beta-NbRu / PBE / volume of the unit cell: 31.89 Å³ / number of atoms in the cell: 2
Li₂FeO₂F in #164 / PBE+U / unit cell volume (Z = 2): 109.7 Å³
InAl3P3As in P3m1 / LDA / unit cell volume: 174.0 Å³ / number of atoms in the cell: 8
Hf4CN3 in Cmmm / MACE-MPA-0 (machine-learned potential) / volume of the conventional unit cell: 188.4 Å³ / number of formula units Z: 2
Ni₂Be₆Si in #141 / r2SCAN / cell volume: 304.6 Å³ / number of formula units Z: 4
K₃NaCu₂As₂ in #6 / PET-OMat-S (machine-learned potential) / unit cell volume: 215.3 Å³ / number of formula units Z: 1
monoclinic CuNb₂O₆ in #14 / HSE06 / unit cell volume (36 atoms): 413.6 Å³
LaPd₂As₂ in #69 / r2SCAN / unit cell volume: 391.4 Å³ / number of formula units Z: 4
ordered PbZr₀.₅Ti₀.₅O₃ in #38 / SevenNet-0 (machine-learned potential) / unit cell volume (20 atoms): 287.4 Å³
La₂S₂Te in #71 / r2SCAN / unit cell volume (10 atoms): 361.0 Å³ / volume per atom: 36.10 Å³
hcp Mg / r2SCAN / unit cell volume: 45.14 Å³ / number of atoms in the cell: 2 / volume per atom: 22.57 Å³
TiV₃Ga₂C₂ in #156 / r2SCAN / volume of the conventional unit cell (Z = 1): 97.36 Å³ / volume per atom: 12.17 Å³
VCl2F in C2/m / r2SCAN+U+rVV10 / unit-cell volume (Z = 4): 311.2 Å³
Pb₂Ge₅Si₅ in #6 / PBEsol / cell volume V: 289.3 Å³ / number of formula units Z: 1
Co10Ni2Pd4N3 in I4/mmm / r2SCAN / unit cell volume: 420.3 Å³ / number of formula units Z: 2 / volume per atom: 11.06 Å³
NiCuAg₃ in #8 / HSE06 / volume of the unit cell: 150.9 Å³ / number of atoms in the cell: 10
TeAt in #2 / rVV10 / volume of the unit cell: 196.5 Å³ / number of atoms in the cell: 4
AlBN₂ in #12 / LDA / volume of the unit cell: 166.7 Å³ / number of formula units Z: 4 / volume per atom: 10.42 Å³
YCo₂SiSb in #107 / mBEEF / unit cell volume: 165.8 Å³ / number of atoms in the cell: 10
MgSnO₂ in #11 / vdW-DF-cx / cell volume: 130.7 Å³ / number of formula units Z: 2
ordered Li₃Ta₀.₅Nb₀.₅S₄ in #216 / r2SCAN / unit-cell volume: 1787 Å³ / number of atoms in the cell: 64
LiIrB in #70 / r2SCAN / cell volume V (Z = 16): 582.7 Å³
NbO2At in Cmcm / r2SCAN+D3(BJ) / unit cell volume: 317.4 Å³ / number of atoms in the cell: 16 / volume per atom: 19.84 Å³
Mo₂RhCu₅ in #38 / PBEsol / unit cell volume (Z = 2): 204.3 Å³ / volume per atom: 12.77 Å³
Hf₂AlN in #71 / SevenNet-l3i5 (machine-learned potential) / volume of the conventional unit cell: 124.5 Å³ / number of atoms in the cell: 8
Hf₃N₂ in #139 / r2SCAN / volume of the conventional unit cell: 138.4 Å³ / number of formula units Z: 2 / volume per atom: 13.84 Å³
ordered Al₀.₅Ga₀.₅As in #8 / PBE+D3(BJ) / volume of the unit cell (24 atoms): 558.4 Å³
HfNbNiSi₂ in #12 / r2SCAN / cell volume V (20 atoms): 295.8 Å³ / volume per atom: 14.79 Å³
AlSc2In2N5 in R3m / PBE / unit cell volume (hexagonal axes): 346.0 Å³ / number of formula units Z: 3 / volume per atom: 11.53 Å³
Cs₃CuBi₂ in #12 / r2SCAN / volume of the conventional unit cell (Z = 2): 566.6 Å³
ordered Mg₀.₈Cd₀.₂Ag in #123 / r2SCAN / unit cell volume (10 atoms): 181.3 Å³
Nb₃W₅ in #123 / r2SCAN+SOC / unit-cell volume: 132.8 Å³ / number of atoms in the cell: 8